Crystal  Space group  Theory  Lowest Γ-point phonon frequency excluding acoustic modes (imaginary reported as negative) [cm-1]  Coefficient of linear expansion at 300 K averaged over the three principal axes [×10⁻⁶ K⁻¹]  Grüneisen parameter at 300 K  C_p at 300 K [J/(mol K)]  Entropy S at T = 298.15 K [J/(mol K)]
GeSi7  R3, rhombohedral  DFT (r2SCAN)  141.1  2.706  0.391  166.08  173.12
BeCu2GeS4  I-42m, tetragonal  PET-OMAD-S (machine-learned potential)  105.4  7.425  0.906  173.36  210.08